Computed values

We ran r2SCAN meta-GGA on nickel tellurite (Pnma, #62) and found that its conventional cell volume is 232.0 Å³, its number of atoms in the cell is 20 and its volume per atom is 11.60 Å³.